1. InNi<sub>4</sub>Sb (space group Cmcm): r2SCAN conventional cell volume (24 atoms) 336.7 Å³
2. Mo<sub>3</sub>Ta<sub>2</sub>N<sub>5</sub> (space group P-6m2): r2SCAN+D3(BJ)-ATM unit cell volume 103.2 Å³, number of formula units Z 1, volume per atom 10.32 Å³
3. BaSr2CaTe4 (space group P2/m): MACE-MPA-0 (machine-learned potential) volume of the unit cell 306.4 Å³, number of atoms in the cell 8
4. InAg<sub>2</sub>Er<sub>6</sub> (space group Immm): r2SCAN unit-cell volume (Z = 4) 966.2 Å³
5. LuScO<sub>3</sub> (space group P3m1): PBE unit cell volume (Z = 1) 60.94 Å³
6. MnMg<sub>3</sub>O<sub>4</sub> (space group Pmmm): r2SCAN cell volume V (Z = 1) 77.66 Å³
7. Zn<sub>3</sub>PtPd<sub>3</sub>Sc<sub>2</sub> (space group Cm): PBEsol cell volume 273.8 Å³, number of atoms in the cell 18, volume per atom 15.21 Å³
8. La2PtAs2 (space group P63/mmc): r2SCAN+rVV10 unit cell volume (10 atoms) 251.4 Å³, volume per atom 25.14 Å³
9. Th<sub>2</sub>NdN<sub>3</sub> (space group Fddd): r2SCAN unit cell volume 1655 Å³, number of atoms in the cell 96
10. Sn<sub>2</sub>ZnMg<sub>3</sub>O<sub>8</sub> (space group Pm): rigid-ion Morse (force field) conventional cell volume (14 atoms) 155.6 Å³, volume per atom 11.12 Å³
11. C<sub>32</sub>H<sub>22</sub>O<sub>2</sub> (space group P-1): r2SCAN+rVV10 cell volume V (56 atoms) 505.7 Å³, volume per atom 9.030 Å³
12. Cs3W2Cl9 (space group R3m): r2SCAN+U+rVV10 volume of the unit cell (hexagonal axes) 1212 Å³, number of atoms in the cell 42
13. SbAl<sub>7</sub>As<sub>8</sub> (space group Pmm2): r2SCAN volume of the unit cell 385.1 Å³, number of atoms in the cell 16, volume per atom 24.07 Å³
14. Co<sub>2</sub>O<sub>3</sub> (dicobalt trioxide) (space group Fddd): r2SCAN unit cell volume (Z = 16) 732.0 Å³
15. AgPd<sub>2</sub>Mg (space group F-43m): HSE06 unit cell volume 258.7 Å³, number of atoms in the cell 16
16. RaSnB<sub>2</sub>O<sub>6</sub> (space group R-3): r2SCAN+rVV10 unit cell volume (hexagonal axes, 30 atoms) 395.7 Å³, volume per atom 13.19 Å³
17. Na<sub>8</sub>CsBr (space group Amm2): optB86b-vdW unit cell volume (Z = 2) 800.8 Å³, volume per atom 40.04 Å³
18. fcc platinum: AM05 cell volume V (4 atoms) 59.62 Å³
19. Al<sub>8</sub>Zr<sub>3</sub>Y (space group R3m): r2SCAN volume of the unit cell (hexagonal axes) 654.5 Å³, number of formula units Z 3, volume per atom 18.18 Å³
20. MgCaO2 (space group R-3m): CHGNet 0.3.0 (machine-learned potential) unit cell volume (hexagonal axes) 142.0 Å³, number of formula units Z 3, volume per atom 11.83 Å³
21. WNbN2I2 (space group Cm, no. 8): LDA unit cell volume (12 atoms) 213.6 Å³
22. Na4Al2Sc2Te3Se5 (space group Cm): HSE06 unit cell volume 783.2 Å³, number of formula units Z 2, volume per atom 24.48 Å³
23. BaCaZr2O6 (space group Imm2): PBEsol unit-cell volume 276.6 Å³, number of formula units Z 2
24. NaLiCeF6 (space group P-31c): r2SCAN volume of the conventional unit cell (18 atoms) 249.7 Å³